First-principles data

Q: What does r²SCAN+U+rVV10 give for K₃Ag₂MnCl₈ (#164)?
A: The net magnetic moment is 0.29 μB per atom.

Task: estimate the r²SCAN result for AgAuCuSbTe4 (P222).
Answer: lowest optical phonon at the zone centre (negative if imaginary) 29.01 cm⁻¹

Q: What does r²SCAN give for Ni2PtAl3 (P4/mmm)?
A: The states at Fermi level with spin-orbit coupling is 0.36 per eV per atom and the cohesive energy with spin-orbit coupling is 4.94 eV/atom.

Task: estimate the HSE06 with spin-orbit coupling result for KPbP (#186).
Answer: theoretical band gap 0.78 eV